{"compound": "Hf4Mn", "space_group": "I4/m", "method": "DFT-r2SCAN", "unit cell volume (10 atoms) [Å³]": 196.8}
{"compound": "monoclinic Sn2InKS6", "space_group": "#12", "method": "DFT-r2SCAN", "unit cell volume [Å³]": 566.8, "number of atoms in the cell": 20, "volume per atom [Å³]": 28.34}